First-principles data

HgIn2PbBr4 [C2/m]
functional: GW (G0W0 from r2SCAN)
calculated band gap: 2.17 eV

Ba2CoRhO6 [#139]
functional: hybrid DFT (HSE06)
sizes of the largest moments within atomic spheres (Co): 2.97 μB
sizes of the largest moments within atomic spheres (Rh): 1.01 μB
sizes of the largest moments within atomic spheres (O): 0.28 μB

Li2IBr [P3m1]
functional: r2SCAN+rVV10
field gradient Vzz (I): 4.81 ×10²¹ V/m²
field gradient's asymmetry (I): 0.00
quadrupole coupling size (I): 80.1 MHz
highest NQR line (I): 24.0 MHz
field gradient Vzz (Br): -2.91 ×10²¹ V/m²
field gradient's asymmetry (Br): 0.00

MnNiRhSn [I-4m2]
functional: DFT (r2SCAN)
electrons per atom (filled shells, Sn 5s): 1.4
band centre from the Fermi level (filled shells, Sn 5s): -8.85 eV
electrons per atom (filled shells, Sn 5p): 3.1
band centre from the Fermi level (filled shells, Sn 5p): -4.32 eV

YbF2 [P42/mnm]
functional: DFT (r2SCAN)
site moments (Yb): 0.07 μB

Ba2SrGa2Sn2 [#71]
functional: DFT (r2SCAN)
colour CIELAB (L*): 74
colour CIELAB (a*): -5
colour CIELAB (b*): -1
colour CIELAB (C*): 5

MgMnGa4Se8 [P-4], at 600 K
functional: r2SCAN+rVV10
lattice thermal conductivity (a): 2.5 W/(m K)
lattice thermal conductivity (b): 2.5 W/(m K)
lattice thermal conductivity (c): 3.4 W/(m K)

amorphous Se0.5Te0.45As0.05
functional: r2SCAN+rVV10
remark: a learned potential made the glass; this method failed its lab check; its conductivities tend to be low
Allen-Feldman thermal conductivity (100 K): 0.130 W/(m K)
Allen-Feldman thermal conductivity (150 K): 0.135 W/(m K)
Allen-Feldman thermal conductivity (200 K): 0.137 W/(m K)
Allen-Feldman thermal conductivity (250 K): 0.138 W/(m K)
Allen-Feldman thermal conductivity (400 K): 0.139 W/(m K)
Allen-Feldman thermal conductivity (500 K): 0.139 W/(m K)

Li2MnF5 [C2/c]
functional: r2SCAN+U
energy above hull: 0.0 meV/atom
density: 3.24 g/cm³

trigonal GeO2(10-10) on ML MoS2
functional: r2SCAN+rVV10
remark: this method missed its lab check
static permittivity of the film's bulk crystal along the normal: 6.02
electronic permittivity of the film's bulk crystal along the normal: 2.99

AuInS2 [P63/mmc], holes
functional: HSE06 + spin-orbit coupling
highest power factor over relaxation time (300 K): 40 ×10¹⁰ W/(m K² s)
highest power factor over relaxation time (600 K): 79 ×10¹⁰ W/(m K² s)
highest power factor over relaxation time (900 K): 110 ×10¹⁰ W/(m K² s)

K2Na4Be2O5 [P42/mnm], K vacancy
functional: r2SCAN with HSE06 band edges
remark: further charges may be stable
zero phonon line (electron capture at charge 0): 2.74 eV
relaxation energy (electron capture at charge 0): 1.02 eV
mean phonon energy (electron capture at charge 0): 73 meV
lower bound on the Huang Rhys factor (electron capture at charge 0): 13.9
classical barrier to nonradiative capture (electron capture at charge 0): 0.73 eV
emission peak if radiative (electron capture at charge 0): 1.72 eV

AcAl2AmO6 [#138]
functional: DFT (r2SCAN)
nearest neighbours (Al–O): 1.90 Å
nearest neighbours (Am–O): 2.48 Å
nearest neighbours (Ac–O): 2.58 Å

amorphous Si0.53N0.26H0.13O0.08 (density 2.185 g/cm³)
functional: r2SCAN+rVV10
remark: a learned potential made the glass; this method failed its lab check; its conductivities tend to be low
Allen-Feldman thermal conductivity (600 K): 0.729 W/(m K)

AgCd2GaS4 [#31], hole carriers
functional: r2SCAN + spin-orbit coupling
Seebeck coefficient at 600 K (doping 1e+18 per cm³): 667 μV/K
Seebeck coefficient at 600 K (doping 1e+19 per cm³): 470 μV/K
Seebeck coefficient at 600 K (doping 1e+20 per cm³): 279 μV/K
Seebeck coefficient at 600 K (doping 1e+21 per cm³): 122 μV/K

K2PuSnS4 [#10]
functional: r2SCAN+rVV10
electron density of states mass: 12 m_e
effective density of conduction states at 300 K: 9.9e+20 per cm³
distance to the next conduction band of its spin: 0.00 eV
hole mass: 2.1 m_e
hole density of states mass: 6.5 m_e
effective density of valence states at 300 K: 4.2e+20 per cm³

Ba6SrZr(BO3)6 [#148], K(Ba) defect, in the growth that favours it most
functional: r2SCAN with HSE06 band edges
remark: further charges may be stable
formation energy with Fermi level at valence band top (charge 0): 1.06 eV
formation energy with Fermi level at valence band top (charge -1): 2.50 eV

Sc3Pt4In [#166]
functional: DFT (r2SCAN)
states at Fermi level with spin-orbit coupling: 0.49 per eV per atom

Ti3Ni4Zn [#166]
functional: DFT (r2SCAN)
field gradient Vzz (Zn): 1.54 ×10²¹ V/m²
field gradient's asymmetry (Zn): 0.00
quadrupole coupling size (Zn): 4.54 MHz
highest NQR line (Zn): 1.36 MHz

CsBeUN3 [#11]
functional: DFT (r2SCAN)
calculated least direct gap with spin-orbit coupling: 1.44 eV

Ru2PtNiN [#123], at 10 GPa
functional: hybrid DFT (HSE06)
calculated band gap: 0.00 eV

Sr2MgRhO5 [#36]
functional: DFT (r2SCAN)
electrons per atom (filled shells, Rh 4d): 7.0
band centre from the valence band top (filled shells, Rh 4d): -3.18 eV
electrons per atom (filled shells, O 2p): 5.2
band centre from the valence band top (filled shells, O 2p): -2.58 eV

TiV6Mo2 [#12]
functional: DFT (r2SCAN)
resistivity times mean free path along worst axis: 16.7 ×10⁻¹⁶ Ω m²

SrTaO2N [#9]
functional: DFT (r2SCAN)
hydrostatic bulk modulus: 150 GPa

ScCl [R-3m]
functional: r2SCAN+rVV10
density of states within about 0.2 eV of the Fermi level: 1.610 states/eV per atom
mean Fermi velocity: 1.125 10⁵ m/s

BaV4O9 [P2/c]
functional: r2SCANh
remark: the magnetic order is undecided
magnetic moment: 0.00 μB/atom

SnSi7 [#8]
functional: DFT (r2SCAN)
volume: 21.7 Å³/atom

Ba2SnSbO6 [Fm-3m]
functional: DFT (r2SCAN)
volume: 14.7 Å³/atom

CsCaInBr6 [#149]
functional: r2SCAN+D4
volume: 40.3 Å³/atom

cinnabar-type HgSe, Tl(Hg) defect
functional: the study of a defect (r2SCAN+rVV10, against HSE06's band edges)
defect's formation energy in mid-gap, under the growth that favours it: 0.33 eV

NaPb2NpTe4 [#10]
functional: r2SCAN+rVV10
volume: 33.4 Å³/atom

Ho(CH3ON)2(HCO2)3 [#5]
functional: DFT (r2SCAN)
nearest neighbours (N–H): 1.01 Å
nearest neighbours (H–C): 1.09 Å
nearest neighbours (C–O): 1.25 Å
nearest neighbours (Ho–O): 2.29 Å